First-principles data

Ba2ZrTiO6 in Fm-3m was studied in HSE06 hybrid DFT (remark: doubtful: it includes the strain energy of another functional's geometry), where its energy of mixing ΔE_mix (reference states: BaTiO3 and BaZrO3, both in space group R3m) equals 0.877 meV per atom.